- PdAg<sub>2</sub>Sn (Fm-3m, No. 225): rVV10 unit cell volume (16 atoms) 299.4 Å³
- MgB2GeO6 (R-3): SevenNet-0 (machine-learned potential) unit cell volume (hexagonal axes, 30 atoms) 271.7 Å³
- Zr3GeO8 (R-3m): rigid-ion Morse (force field) unit cell volume (hexagonal axes) 379.5 Å³, number of formula units Z 3
- IrPtCu<sub>2</sub>Al<sub>4</sub> (Cmm2, No. 35): PET-OMat-S (machine-learned potential) unit cell volume (Z = 2) 221.9 Å³
- TaAl2 (P6422): HSE06 hybrid DFT unit cell volume (Z = 3) 150.2 Å³
- YHfCu2 (P4/mmm): DFT (PBEsol) unit cell volume (Z = 1) 72.79 Å³
- Sr<sub>3</sub>GeBr<sub>2</sub> (C2/m, No. 12): HSE06 hybrid DFT unit cell volume 841.7 Å³, number of formula units Z 4, volume per atom 35.07 Å³
- ordered Ga<sub>0.75</sub>Al<sub>0.25</sub>As (P3m1, No. 156): SevenNet-l3i5 (machine-learned potential) unit cell volume (8 atoms) 190.1 Å³
- Mg<sub>3</sub>Cu<sub>2</sub>ZnO<sub>6</sub> (Pm, No. 6): r2SCAN+rVV10 unit cell volume 139.2 Å³, number of atoms in the cell 12
- RbYSn<sub>2</sub>O<sub>6</sub> (P2<sub>1</sub>/c, No. 14): r2SCAN+rVV10 unit cell volume 557.2 Å³, number of atoms in the cell 40
- ordered W<sub>0.5</sub>Mo<sub>0.5</sub>Pt<sub>2</sub> (P4/mmm, No. 123): TPSS unit cell volume (6 atoms) 91.60 Å³
- TaCr2 (Fd-3m): MACE-MPA-0 (machine-learned potential) unit cell volume (Z = 8) 333.6 Å³, volume per atom 13.90 Å³
- BaCu<sub>2</sub>As<sub>2</sub> (P4/nmm, No. 129): HSE03 unit cell volume (10 atoms) 200.6 Å³, volume per atom 20.06 Å³
- BiPt2Te3 (P-3m1): r2SCAN meta-GGA unit cell volume 312.4 Å³, number of formula units Z 2, volume per atom 26.03 Å³
- CaHg<sub>3</sub>As<sub>6</sub>O<sub>18</sub>Br<sub>2</sub> (P1, No. 1): r2SCAN+rVV10 unit cell volume (30 atoms) 429.6 Å³
- monoclinic Ba<sub>2</sub>TiO<sub>4</sub>: revTPSS unit cell volume (Z = 4) 496.7 Å³
- YScCu<sub>2</sub>O<sub>2</sub>Se<sub>2</sub> (P4mm, No. 99): SevenNet-0+D3(BJ) (machine-learned potential) unit cell volume (8 atoms) 121.0 Å³
- Y<sub>2</sub>O<sub>3</sub> (P2<sub>1</sub>/m, No. 11): r2SCAN meta-GGA unit cell volume (Z = 4) 274.0 Å³
- InGeO3 (P-31m): HSE06 hybrid DFT unit cell volume 145.9 Å³, number of atoms in the cell 10
- Pb4SeSTe2 (I-4): SevenNet-l3i5 (machine-learned potential) unit cell volume 704.6 Å³, number of formula units Z 2
- Sn3GeSi6 (R3m): DFT (PBE) unit cell volume (hexagonal axes) 764.5 Å³, number of formula units Z 3
- CuAl5Te8 (P-42m): r2SCAN+rVV10 unit cell volume 421.4 Å³, number of formula units Z 1
- HfTa<sub>2</sub>Sn (P2<sub>1</sub>/m, No. 11): DFT (PBEsol) unit cell volume (Z = 2) 157.9 Å³
- ZrPtS<sub>4</sub> (C2/m, No. 12): rVV10 unit cell volume (12 atoms) 253.9 Å³, volume per atom 21.16 Å³